{"compound": "BaFeAsO6", "space_group": "P312, #149", "method": "LDA (VWN)", "remark": "not the ground state", "magnetic moment [μB/formula unit]": 2.97}
{"compound": "Mn4NBr5", "space_group": "P-1, #2", "method": "r2SCAN+U+rVV10", "magnetic moment [μB/formula unit]": 0.00}
{"compound": "Mg4(NO3)(OH)5F2", "space_group": "P1, #1", "method": "r2SCAN+rVV10", "magnetic moment [μB/formula unit]": 0.00}
{"compound": "WSiAs", "space_group": "C2/m, #12", "method": "r2SCAN+rVV10", "magnetic moment [μB/formula unit]": 0.00}